First-principles data

Within HSE06, Ba3SrCl4F4 (P4mm) is found to have a computed lowest direct bandgap of 6.75 eV and a computed electronic band gap E_g with SOC included of 6.70 eV. ZrFe3 (P63/mmc) was studied in r2SCAN, where its maximum magnetic moment on an individual atom equals 2.68 μB, its magnetization equals 1.23 T, its spin polarization ratio at the Fermi energy (absolute value) equals 3 % and its energy by which FM order is favored over the best competing order equals 195 meV per magnetic atom. ZnGeO3 (P3112) was studied in r2SCAN, where its bulk elastic modulus equals 167 GPa. Within PBEsol+D3(BJ), SrTeF6 (C2/m) (remark: doubtful: it includes the strain energy of another functional's geometry) is found to have an E_f of -2.79 eV/atom.